* tetragonal MnNi2Sc (P4/mmm, tetragonal): SevenNet-0 (machine-learned potential) (remark: doubtful: it relaxed to a cell whose proportions differ from the given one's by over 8%) V/N 14.0 A^3/atom
* orthorhombic F3H2Li (Pnma, orthorhombic): r2SCAN+rVV10 V/N 8.0 A^3/atom
* Co4Mn3Fe (Im-3m): LDA V/N 10.7 A^3/atom
* trigonal Ba2HfNbTe6 (P3, trigonal): r²SCAN V/N 34.7 A^3/atom
* orthorhombic AgBiIn (Immm, orthorhombic): r2SCAN+rVV10 V/N 24.4 A^3/atom
* orthorhombic Al2BaMgSi (Imm2, orthorhombic): r²SCAN V/N 23.7 A^3/atom
* tetragonal Cl2FRb (P4/mmm, tetragonal): HSE06 V/N 27.9 A^3/atom
* HfNb2Ir9 (P-3m1): GGA-PBEsol V/N 14.8 A^3/atom
* trigonal CoIr4NiSi4 (P-3m1, trigonal), 1 + 1 superlattice: r²SCAN V/N 13.3 A^3/atom
* scheelite-type samarium orthoarsenate: GGA-PBEsol V/N 12.2 A^3/atom
* tetragonal AgFeNi5Pt (P4/mmm, tetragonal): HSE06 V/N 12.9 A^3/atom
* monoclinic CaCd2Cs2Se4 (C2/m, monoclinic): r2SCAN+rVV10 V/N 31.5 A^3/atom
* cubic Mg3O6W (Ia-3, cubic): r²SCAN V/N 10.7 A^3/atom
* monoclinic Fe2GeMn2Sc4Si3 (Pm, monoclinic), 4 + 4 superlattice: r²SCAN V/N 16.4 A^3/atom
* tetragonal AuCuIn4Sc6 (I4/mmm, tetragonal), -1.5% biaxial strain in the (001) plane: GGA-PBEsol V/N 20.2 A^3/atom
* triclinic Br12Cs5Tl2 (P-1, triclinic): r2SCAN+rVV10 V/N 42.0 A^3/atom
* tetragonal TiZn5Zr4 (P4/mmm, tetragonal): r²SCAN V/N 17.7 A^3/atom
* rhombohedral Al3As6Ga2In (R3, rhombohedral): PET-MAD-S 1.6+D3(BJ) (machine-learned potential) V/N 23.4 A^3/atom
* monoclinic At3In (C2/m, monoclinic): PET-MAD-S 1.6+D3(BJ) (machine-learned potential) V/N 40.2 A^3/atom
* pyrite-type N2Si, +2.4% uniaxial strain along [001]: PET-OMat-S (machine-learned potential) V/N 7.6 A^3/atom
* WTa3Se4Te4 (P3m1): LDA V/N 22.4 A^3/atom
* Sc2SSe2 (Immm): r²SCAN V/N 23.3 A^3/atom
* Ba4CaZr5O15 (P4/mmm): r²SCAN V/N 14.7 A^3/atom
* Si2CN4 (Aea2), +0.5% uniaxial strain along [010]: GGA-PBEsol V/N 13.4 A^3/atom